{"compound": "TaON", "space_group": "C2/m", "system": "(010) surface, ending in TaON over TaON, from the bulk band edges", "method": "HSE", "surface electron affinity [eV]": 3.81}
{"compound": "monoclinic C5FeO5", "space_group": "C2/c", "system": "at a pressure of 8 GPa", "method": "HSE06+BSE", "energy of the lowest bright exciton [eV]": 2.954, "refractive index at 589 nm with excitons": 2.042}